When Sr₄Ni₃P [Pmm2] is calculated with PBEsol+DMFT, the Sommerfeld coefficient is 13.280 mJ/(mol K²).
We ran PBEsol+DMFT on HfIrNiSi3 [R3m] and found that its Sommerfeld coefficient is 4.056 mJ/(mol K²).
When CaRu2BGe2 [P4/mmm] is calculated with PBEsol+DMFT, the Sommerfeld coefficient is 6.000 mJ/(mol K²).
We ran PBEsol+DMFT on Cu3Au-type VIr₃ (at 9 GPa) and found that its Sommerfeld coefficient is 5.188 mJ/(mol K²).
We ran PBEsol+DMFT on Mn2Ga3 [P-3m1] (-3.6% biaxial strain in the (0001) plane, other dimensions held) and found that its Sommerfeld coefficient is 79.70 mJ/(mol K²).
We ran PBEsol+DMFT on the Zr₂TiGa₂(101) surface [P4/mbm] (5.0 Å film) and found that its Sommerfeld coefficient is 10.555 mJ/(mol K²).
We ran PBEsol+DMFT on WMnFeGa [F4̄3m] and found that its Sommerfeld coefficient is 1.256 mJ/(mol K²).
We ran PBEsol+DMFT on the (100) surface of Co3Si [Pmmn] (5.9 Å film) and found that its Sommerfeld coefficient is 62.24 mJ/(mol K²).
When TaCrC [P3m1] is calculated with PBEsol+DMFT, the Sommerfeld coefficient is 3.720 mJ/(mol K²).
We ran PBEsol+DMFT on MnP-type NiGe (-2% uniaxial strain along [001]) and found that its Sommerfeld coefficient is 1.338 mJ/(mol K²).
We ran PBEsol+DMFT on CoPt2Ni6 [C2/m] and found that its Sommerfeld coefficient is 126.72 mJ/(mol K²).
When V₂Al [I4/mmm] is calculated with PBEsol+DMFT, the Sommerfeld coefficient is 7.653 mJ/(mol K²).
When Ta4Cr3 [P6/mmm] is calculated with PBEsol+DMFT, the Sommerfeld coefficient is 15.092 mJ/(mol K²).
We ran PBEsol+DMFT on TaV₅W₆ [Immm] and found that its Sommerfeld coefficient is 25.33 mJ/(mol K²).
We ran PBEsol+DMFT on SrPd₂SnP [I4mm] (+2.4% biaxial strain in the (001) plane) and found that its Sommerfeld coefficient is 4.140 mJ/(mol K²).
When the (10-10) surface of NbCu2 [P63/mmc] (4.2 Å film) is calculated with PBEsol+DMFT, the Sommerfeld coefficient is 5.400 mJ/(mol K²).
When BaNiRhP2 [I-4m2] is calculated with PBEsol+DMFT, the Sommerfeld coefficient is 10.465 mJ/(mol K²).
When Sc₂OsPd [P4/mmm] is calculated with PBEsol+DMFT, the Sommerfeld coefficient is 2.712 mJ/(mol K²).
When SrLa₂Pd₉ [R3̄m] (at 8 GPa) is calculated with PBEsol+DMFT, the Sommerfeld coefficient is 10.96 mJ/(mol K²).
We ran PBEsol+DMFT on BaCaNi [P2₁/m] (+1% uniaxial strain along [100]) and found that its Sommerfeld coefficient is 3.948 mJ/(mol K²).
When LuNb₂Al₄ [I4/mmm] (+1% biaxial strain in the (001) plane) is calculated with PBEsol+DMFT, the Sommerfeld coefficient is 7.945 mJ/(mol K²).
When Fe₄RuIrAl₆ [I4/mmm] is calculated with PBEsol+DMFT, the Sommerfeld coefficient is 58.12 mJ/(mol K²).
When MgTi₄InN₂ [P6̄m2] is calculated with PBEsol+DMFT, the Sommerfeld coefficient is 14.768 mJ/(mol K²).
When Ta₅Mo [P3̄m1] is calculated with PBEsol+DMFT, the Sommerfeld coefficient is 15.540 mJ/(mol K²).
We ran PBEsol+DMFT on VPt2S4Te2 [C2/m] and found that its Sommerfeld coefficient is 87.138 mJ/(mol K²).
When A15 Mo₃Ge is calculated with PBEsol+DMFT, the Sommerfeld coefficient is 5.392 mJ/(mol K²).
We ran PBEsol+DMFT on Ti₂BC [Amm2] and found that its Sommerfeld coefficient is 3.972 mJ/(mol K²).
When HfVTe4 [P-3m1] (2 + 2 superlattice) is calculated with PBEsol+DMFT, the Sommerfeld coefficient is 36.144 mJ/(mol K²).
When the (100) surface of IrCo2Pt [P4/nmm] (3.7 Å film) is calculated with PBEsol+DMFT, the Sommerfeld coefficient is 71.96 mJ/(mol K²).
We ran PBEsol+DMFT on Ti₂FeCoAl₈ [I4/mmm] and found that its Sommerfeld coefficient is 36.30 mJ/(mol K²).
When La₂TiZnAs₂O₂ [P4̄m2] (+1.5% uniaxial strain along [100]) is calculated with PBEsol+DMFT, the Sommerfeld coefficient is 13.640 mJ/(mol K²).
When L12 TiCo₃ (-2.4% biaxial strain in the (111) plane) is calculated with PBEsol+DMFT, the Sommerfeld coefficient is 22.672 mJ/(mol K²).